First-principles data

Task: estimate the r2SCAN+U result for KScMo3O8 (P63mc) (temperature: 300).
Answer: maximum directional κ_L at 300 K from the r2SCAN+U phonon Boltzmann transport equation 4.57 W m-1 K-1, orientation-averaged κ_ph at 300 K with all elements monoisotopic (Boltzmann transport, r2SCAN with a Hubbard U correction) 3.32 W m-1 K-1, four-phonon contribution to the total scattering rate of heat-carrying phonons at 300 K (BTE, r2SCAN+U) 11.0 %, Λ_50 (r2SCAN+U phonon BTE, 300 K) 11.5 nm, lattice thermal conductivity along the a axis at 300 K from the Boltzmann transport equation with r2SCAN+U 4.57 W m-1 K-1 and lattice thermal conductivity along the b axis at 300 K (BTE, r2SCAN+U) 4.57 W m-1 K-1

Task: estimate the r2SCAN+U result for Pb3Cu2O4 (P4/mnc) (temperature: 300).
Answer: maximum directional κ_L at 300 K from the r2SCAN+U phonon Boltzmann transport equation 2.34 W m-1 K-1, orientation-averaged κ_ph at 300 K with all elements monoisotopic (Boltzmann transport, r2SCAN with a Hubbard U correction) 1.73 W m-1 K-1, four-phonon contribution to the total scattering rate of heat-carrying phonons at 300 K (BTE, r2SCAN+U) 13.2 %, Λ_50 (r2SCAN+U phonon BTE, 300 K) 33.5 nm, lattice thermal conductivity along the a axis at 300 K from the Boltzmann transport equation with r2SCAN+U 1.42 W m-1 K-1 and lattice thermal conductivity along the b axis at 300 K (BTE, r2SCAN+U) 1.42 W m-1 K-1

Q: What does r2SCAN+U give for KAlV3O8 (Cm) (temperature: 300) (remark: without scattering by spins)?
A: The maximum directional κ_L at 300 K from the r2SCAN+U phonon Boltzmann transport equation is 9.70 W m-1 K-1, the orientation-averaged κ_ph at 300 K with all elements monoisotopic (Boltzmann transport, r2SCAN with a Hubbard U correction) is 6.01 W m-1 K-1, the lattice thermal conductivity along the a axis at 300 K from the Boltzmann transport equation with r2SCAN+U is 3.86 W m-1 K-1, the lattice thermal conductivity along the b axis at 300 K (BTE, r2SCAN+U) is 9.70 W m-1 K-1 and the κ_L along c at 300 K (r2SCAN+U, phonon BTE) is 4.40 W m-1 K-1.